With DFT (r2SCAN), we obtain for hexagonal SrTiSi3O9 (space group P-6c2) (at 600 K) a median mean free path (MFP) of heat-conducting phonons of 2.4 nm, a median group velocity vg of the heat carriers of 2.9 km/s and a median lifetime of heat-carrying phonons of 1.1 ps. With r2SCAN+rVV10, we obtain for SrCa2Sb2 (space group P-3m1) (at 300 K) a median mean free path (MFP) of heat-conducting phonons of 28 nm, a median group velocity vg of the heat carriers of 2.1 km/s and a median lifetime of heat-carrying phonons of 11 ps. With r2SCAN+U, we obtain for monoclinic CaMoSbO6 (space group C2/c) (at 300 K) a median mean free path (MFP) of heat-conducting phonons of 18 nm, a median group velocity vg of the heat carriers of 2.9 km/s and a median lifetime of heat-carrying phonons of 5.8 ps. Calculations on orthorhombic MnCoSi (space group Pnma) (at 600 K) with DFT (r2SCAN) yield a median mean free path (MFP) of heat-conducting phonons of 16 nm, a median group velocity vg of the heat carriers of 3.2 km/s and a median lifetime of heat-carrying phonons of 5.4 ps. With r2SCAN+rVV10, we obtain for tetragonal In2AlSb3 (space group I-4m2) (at 300 K) a median mean free path (MFP) of heat-conducting phonons of 220 nm, a median group velocity vg of the heat carriers of 1.9 km/s and a median lifetime of heat-carrying phonons of 110 ps. Calculations on orthorhombic Ba2MgP2 (space group Ibam) (at 300 K) with r2SCAN+rVV10 yield a median mean free path (MFP) of heat-conducting phonons of 30 nm, a median group velocity vg of the heat carriers of 2.0 km/s and a median lifetime of heat-carrying phonons of 12 ps. With r2SCAN+U, we obtain for KMnF4 (space group P21/c) (at 300 K) a median mean free path (MFP) of heat-conducting phonons of 2.8 nm, a median group velocity vg of the heat carriers of 2.2 km/s and a median lifetime of heat-carrying phonons of 1.2 ps. Calculations on orthorhombic Sr2GeSe2S2 (space group Ama2) (at 300 K) with r2SCAN+rVV10 yield a median mean free path (MFP) of heat-conducting phonons of 22 nm, a median group velocity vg of the heat carriers of 2.1 km/s and a median lifetime of heat-carrying phonons of 9.7 ps. Calculations on monoclinic ordered ZnTe0.5S0.5 (space group Cm) (at 600 K) with DFT (r2SCAN) yield a median mean free path (MFP) of heat-conducting phonons of 71 nm, a median group velocity vg of the heat carriers of 2.1 km/s and a median lifetime of heat-carrying phonons of 30 ps. With r2SCAN+rVV10, we obtain for Cs2Cu2TiSe4 (space group P42/mcm) (at 300 K) a median mean free path (MFP) of heat-conducting phonons of 22 nm, a median group velocity vg of the heat carriers of 1.6 km/s and a median lifetime of heat-carrying phonons of 13 ps. With DFT (r2SCAN), we obtain for triclinic ZnGa2SeS3 (space group P1) (at 300 K) a median mean free path (MFP) of heat-conducting phonons of 150 nm, a median group velocity vg of the heat carriers of 2.7 km/s and a median lifetime of heat-carrying phonons of 52 ps. With DFT (r2SCAN), we obtain for monoclinic Mg2Pt3O8 (space group C2/m) (at 300 K) a median mean free path (MFP) of heat-conducting phonons of 130 nm, a median group velocity vg of the heat carriers of 2.9 km/s and a median lifetime of heat-carrying phonons of 36 ps. Calculations on orthorhombic Cs2Au2TiTe4 (space group C222) (at 300 K) with r2SCAN+rVV10 yield a median mean free path (MFP) of heat-conducting phonons of 30 nm, a median group velocity vg of the heat carriers of 1.3 km/s and a median lifetime of heat-carrying phonons of 18 ps. Calculations on CaGa2As2 (space group P63/mmc) (at 300 K) with DFT (r2SCAN) yield a median mean free path (MFP) of heat-conducting phonons of 35 nm, a median group velocity vg of the heat carriers of 2.3 km/s and a median lifetime of heat-carrying phonons of 14 ps. With r2SCAN+rVV10, we obtain for GeS (space group P63mc) (at 600 K) a median mean free path (MFP) of heat-conducting phonons of 5.6 nm, a median group velocity vg of the heat carriers of 2.3 km/s and a median lifetime of heat-carrying phonons of 2.1 ps. Calculations on tetragonal Sr2CuO2Br2 (space group I4/mmm) (at 300 K) with r2SCAN+rVV10 yield a median mean free path (MFP) of heat-conducting phonons of 13 nm, a median group velocity vg of the heat carriers of 2.3 km/s and a median lifetime of heat-carrying phonons of 6.1 ps. With r2SCAN+U, we obtain for triclinic CuNi9O10 (space group P-1) (at 300 K) a median mean free path (MFP) of heat-conducting phonons of 47 nm, a median group velocity vg of the heat carriers of 3.5 km/s and a median lifetime of heat-carrying phonons of 11 ps. Calculations on tetragonal ZnCoGeO4 (space group P4_122) (at 600 K) with r2SCAN+U yield a median mean free path (MFP) of heat-conducting phonons of 71 nm, a median group velocity vg of the heat carriers of 3.6 km/s and a median lifetime of heat-carrying phonons of 13 ps. Calculations on FeAl2 (space group Fddd) (at 600 K) with DFT (r2SCAN) yield a median mean free path (MFP) of heat-conducting phonons of 8.1 nm, a median group velocity vg of the heat carriers of 3.6 km/s and a median lifetime of heat-carrying phonons of 2.1 ps. Calculations on NaBC4O8 (space group Cmcm) (at 300 K) with DFT (r2SCAN) yield a median mean free path (MFP) of heat-conducting phonons of 8.1 nm, a median group velocity vg of the heat carriers of 2.4 km/s and a median lifetime of heat-carrying phonons of 3.0 ps. With DFT (r2SCAN), we obtain for trigonal zinc oxide (space group P3m1) (at 300 K) a median mean free path (MFP) of heat-conducting phonons of 110 nm, a median group velocity vg of the heat carriers of 2.9 km/s and a median lifetime of heat-carrying phonons of 38 ps. With DFT (r2SCAN), we obtain for Mg2NF (space group I41/amd) (at 600 K) a median mean free path (MFP) of heat-conducting phonons of 21 nm, a median group velocity vg of the heat carriers of 5.2 km/s and a median lifetime of heat-carrying phonons of 4.2 ps. With DFT (r2SCAN), we obtain for hexagonal Sr3AlN3 (space group P6_3/m) (at 300 K) a median mean free path (MFP) of heat-conducting phonons of 47 nm, a median group velocity vg of the heat carriers of 2.9 km/s and a median lifetime of heat-carrying phonons of 15 ps. Calculations on orthorhombic FrLaF4 (space group Pnma) (at 300 K) with DFT (r2SCAN) yield a median mean free path (MFP) of heat-conducting phonons of 11 nm, a median group velocity vg of the heat carriers of 1.6 km/s and a median lifetime of heat-carrying phonons of 7.4 ps. With DFT (r2SCAN), we obtain for monoclinic CaScAlSiO6 (space group C2) (at 600 K) a median mean free path (MFP) of heat-conducting phonons of 12 nm, a median group velocity vg of the heat carriers of 3.9 km/s and a median lifetime of heat-carrying phonons of 2.5 ps. Calculations on cubic ordered In0.75Al0.25As (space group P-43m) (at 600 K) with r2SCAN+rVV10 yield a median mean free path (MFP) of heat-conducting phonons of 120 nm, a median group velocity vg of the heat carriers of 2.2 km/s and a median lifetime of heat-carrying phonons of 52 ps. With DFT (r2SCAN), we obtain for tetragonal La2MgO2Se2 (space group P-4m2) (at 600 K) a median mean free path (MFP) of heat-conducting phonons of 8.5 nm, a median group velocity vg of the heat carriers of 2.3 km/s and a median lifetime of heat-carrying phonons of 4.3 ps. With r2SCAN+U, we obtain for rhombohedral FeScIn2O6 (space group R3) (at 600 K) a median mean free path (MFP) of heat-conducting phonons of 37 nm, a median group velocity vg of the heat carriers of 3.4 km/s and a median lifetime of heat-carrying phonons of 8.7 ps. With r2SCAN+rVV10, we obtain for triclinic TeSe (space group P1) (at 600 K) a median mean free path (MFP) of heat-conducting phonons of 10 nm, a median group velocity vg of the heat carriers of 1.8 km/s and a median lifetime of heat-carrying phonons of 5.4 ps. Calculations on hexagonal Sr7H12Br2 (space group P-6) (at 300 K) with DFT (r2SCAN) yield a median mean free path (MFP) of heat-conducting phonons of 28 nm, a median group velocity vg of the heat carriers of 2.2 km/s and a median lifetime of heat-carrying phonons of 13 ps. With r2SCAN+U, we obtain for rhombohedral Sr3FeScO6 (space group R-3c) (at 600 K) a median mean free path (MFP) of heat-conducting phonons of 8.0 nm, a median group velocity vg of the heat carriers of 3.3 km/s and a median lifetime of heat-carrying phonons of 2.3 ps. With DFT (r2SCAN), we obtain for orthorhombic NaAlP2S6 (space group Fdd2) (at 300 K) a median mean free path (MFP) of heat-conducting phonons of 28 nm, a median group velocity vg of the heat carriers of 2.5 km/s and a median lifetime of heat-carrying phonons of 9.5 ps.